First-principles data

[r2SCAN+rVV10] monoclinic TlI7 [P2/m]: unit cell volume = 361.6 Å³, number of atoms in the cell = 8
[r2SCAN+rVV10] rhombohedral Na2ScInBr6 [R3]: cell volume V (hexagonal axes, 30 atoms) = 920.1 Å³
[r²SCAN] ψ-Au3In2: volume of the unit cell = 106.4 Å³, number of formula units Z = 1
[rMS-RPBEl] AuSb [P21/m]: volume of the unit cell (4 atoms) = 88.44 Å³
[optB86b-vdW] tetragonal Mg5S2Se3 [I-4m2]: cell volume (20 atoms) = 497.4 Å³
[HSE06] LiK2AgO2 [I4/mmm]: unit cell volume (12 atoms) = 238.3 Å³, volume per atom = 19.86 Å³
[PBEsol] double perovskite Ba2ScNbO6: cell volume V = 548.8 Å³, number of formula units Z = 4
[PET-OMAD-S+D3(BJ) (machine-learned potential)] tetragonal In4SnGeS2 [I-4]: cell volume = 449.4 Å³, number of atoms in the cell = 16, volume per atom = 28.09 Å³